Within HSE06, Y on Hf's site in HfO2 [Pca21] (remark: the host may rearrange around Y_Hf(+1)) is found to have a transition level above valence band (+1/0) of 0.45 eV and a transition level below conduction band (+1/0) of 5.64 eV.
Ba2GaF8 [P-1] was studied in HSE06, where its sizes of the largest moments within atomic spheres (F) equals 0.35 μB.
Sr2ScIrO6 [C2/m] was studied in r²SCAN, where its electrons per atom (filled shells, Sc 3d) equals 1.3, its band centre from the Fermi level (filled shells, Sc 3d) equals -4.15 eV, its electrons per atom (filled shells, Ir 5d) equals 6.3, its band centre from the Fermi level (filled shells, Ir 5d) equals -4.80 eV, its electrons per atom (filled shells, O 2p) equals 5.1 and its band centre from the Fermi level (filled shells, O 2p) equals -3.74 eV.
Sn3IrS8 [C2/m] (600 K) was studied in r2SCAN+rVV10, where its cubic forces at classical thermal displacements percent of harmonic equals 23, its four phonon percent of heat carrying phonons scattering equals 10 and its tunnelling percent of conductivity equals 5.
Within r2SCAN+rVV10, rock-salt scandium bismuthide [Fm-3m] is found to have a mean linear thermal expansion at 300 K in the full quasi-harmonic approximation by r2SCAN of 12.5 10⁻⁶/K, a share of the positive part of the expansion at 300 K that modes with a negative Grüneisen parameter cancel, by r2SCAN with dispersion forces of 0.00 % and a thermal pressure coefficient with every mode excited by r2SCAN with dispersion forces of 2.35 MPa/K.
Within r²SCAN, La2FeCo3Si4 [P-4m2] is found to have a shear modulus of 74.1 GPa, a Young's modulus of 180 GPa, a Poisson ratio of 0.22, a density of 6.30 g/cm³, a hydrostatic bulk modulus of 104 GPa and a universal anisotropy index of 0.64.
Ti4AuAlC2 [P-6m2] was studied in r²SCAN, where its plasma frequency equals 3.27 eV, its rms Fermi velocity equals 3.22 ×10⁵ m/s, its resistivity times mean free path equals 16.1 ×10⁻¹⁶ Ω m², its lowest plasma frequency equals 2.53 eV, its highest plasma frequency equals 3.59 eV and its resistivity times mean free path along best axis equals 13.7 ×10⁻¹⁶ Ω m².
C7H14ClNO2 [P21/m] was studied in r2SCAN+rVV10, where its energy above hull equals 93 meV/atom, its cohesive energy equals 4.35 eV/atom and its density equals 1.45 g/cm³.
The (112) face of Mn2AlSi [I4/mmm] was studied in r²SCAN, where its surface energy equals 1.39 J/m².
Within HSE06, Rh2SbAs [Pmn21] is found to have a calculated band gap with spin-orbit coupling of 0.00 eV.
Within r²SCAN, rubidium chlorochromate [P21/c] is found to have an energy above hull of 5 meV/atom, a cohesive energy of 4.23 eV/atom and a density of 3.00 g/cm³.
Within r2SCAN shifted to the HSE06 gap, GdYCF2 [P3m1] is found to have a calculated onset above band gap of 0.06 eV, an onset of direct absorption at 10 per μm of 2.17 eV, a direct absorption at 589 nm of 7.6 per μm and an efficiency of an ideal solar cell 0.5 μm thick by direct absorption of 23.0 %.
KLi6RhO6 [R-3m] was studied in r²SCAN, where its mean Bader charge (K) equals 0.81 e, its mean Bader charge (Li) equals 0.88 e, its mean Bader charge (Rh) equals 1.79 e and its mean Bader charge (O) equals -1.31 e.
Within r2SCAN+U, V2OF5 [P1] is found to have a vibrational free energy (50 K) of 60 meV/atom, a vibrational free energy (100 K) of 59 meV/atom, a vibrational free energy (200 K) of 49 meV/atom, a vibrational free energy (298 K) of 32 meV/atom, a vibrational free energy (600 K) of -59 meV/atom and a vibrational free energy (1000 K) of -235 meV/atom.
Within r2SCAN+U, the (11-20) face of FeAuF6 [R-3] (F termination above F and F) is found to have an outer atoms move out from slab middle (F) of -0.09 Å.
Within r2SCAN shifted to the HSE06 gap, ThB2O5 [C2/c] is found to have an onset of direct absorption at 1 per μm of 7.06 eV, a calculated onset above band gap of 0.12 eV, an onset of direct absorption at 10 per μm of 7.18 eV, a direct absorption at 589 nm of 0.00 per μm and an efficiency of an ideal solar cell 0.5 μm thick by direct absorption of 0.0 %.